DFT results

compound, symmetry, method, remark, result
V2ScK2RbO8, P-3m1, DFT-r2SCAN, -, unit-cell volume 217.4 Å³; number of atoms in the cell 14; volume per atom 15.53 Å³
Co6TiGe6, P6/mmm, DFT-PBE, -, unit cell volume (13 atoms) 168.9 Å³
AlBaSi, P-6m2, optB88-vdW, -, unit cell volume 84.12 Å³; number of atoms in the cell 3
ZnCuYLa, F-43m, DFT-r2SCAN, -, volume of the unit cell (16 atoms) 379.2 Å³
Hf3RuN4, R-3m, vdW-DF-cx, -, "unit cell volume (hexagonal axes, 24 atoms) 264.9 Å³"
GaPdMg2O6, R3, SG4, -, unit cell volume (hexagonal axes) 303.7 Å³; number of atoms in the cell 30
NbZrLiN3, Cmcm, DFT-PBEsol, -, cell volume V 254.2 Å³; number of formula units Z 4; volume per atom 10.59 Å³
CaKClBr2, Cmcm, PET-MAD-S 1.6 (machine-learned potential), -, volume of the conventional unit cell (Z = 4) 615.6 Å³
AuLaTe, Pnma, DFT-r2SCAN, -, volume of the unit cell (Z = 4) 352.0 Å³
MnNi2S4, Imma, DFT-r2SCAN, -, volume of the conventional unit cell 445.2 Å³; number of formula units Z 4
pyrochlore lutetium titanate, Fd-3m, DFT-r2SCAN, -, unit cell volume 1004 Å³; number of formula units Z 8; volume per atom 11.41 Å³
In3GaN4, R-3m, rev-vdW-DF2, -, unit cell volume (hexagonal axes) 294.5 Å³; number of formula units Z 3
GeSiS4, I-4, RPBE, -, unit cell volume 312.1 Å³; number of formula units Z 2
TiHfZn2N4, Pc, DFT-r2SCAN, -, conventional cell volume 384.3 Å³; number of formula units Z 4
WTa3C4, P2/m, MACE-MPA-0 (machine-learned potential), -, unit cell volume (Z = 1) 87.91 Å³
GaInZnTe2S2, P1, DFT-r2SCAN, -, cell volume 191.2 Å³; number of formula units Z 1
Pt3IrB8, Fmm2, DFT-PBEsol, -, cell volume (48 atoms) 467.4 Å³
Ru2CuAg3, Amm2, DFT-r2SCAN, -, cell volume (12 atoms) 186.2 Å³
CuPtS2, P-4m2, r2SCAN+rVV10, -, cell volume V (Z = 2) 142.1 Å³
ScNaFr2Br2Cl4, I4/mmm, AM05, -, cell volume (Z = 2) 640.9 Å³
OsGd2Li, Fm-3m, DFT-r2SCAN, -, unit cell volume (Z = 4) 339.7 Å³
Sr2Nb2O7 (strontium pyroniobate), C2/m, DFT-r2SCAN, -, unit cell volume 392.5 Å³; number of atoms in the cell 22; volume per atom 17.84 Å³
Ag3Ca4Ge, R-3m, DFT-r2SCAN, -, "cell volume (hexagonal axes, 24 atoms) 590.9 Å³"
Al12ZrMg16, I-43m, DFT-r2SCAN, -, unit cell volume 1126 Å³; number of formula units Z 2; volume per atom 19.42 Å³
FeRuV2, P4/mmm, RPBE, -, unit cell volume 53.05 Å³; number of formula units Z 1; volume per atom 13.26 Å³
Al3PdTi2, P63/mmc, DFT-r2SCAN, -, cell volume V 188.9 Å³; number of formula units Z 2
Ge3Si3C4, Imm2, DFT-PBEsol, -, volume of the unit cell 255.1 Å³; number of formula units Z 2
Al4Si3, P-4m2, DFT-r2SCAN, -, unit cell volume (Z = 11) 1389 Å³; volume per atom 18.04 Å³
Au3Ta2, Fmmm, HISS, -, unit cell volume (20 atoms) 345.6 Å³; volume per atom 17.28 Å³
Ga2AuRh2MnTi2, P-4m2, DFT-PBEsol, -, unit cell volume 111.7 Å³; number of atoms in the cell 8; volume per atom 13.96 Å³
FeRuSrO6, P-31m, DFT-PBEsol, not the ground state, unit cell volume (Z = 2) 232.1 Å³; volume per atom 12.89 Å³
ordered In0.5Ga0.5BAs2, P1, DFT-PBEsol, -, cell volume (24 atoms) 455.0 Å³; volume per atom 18.96 Å³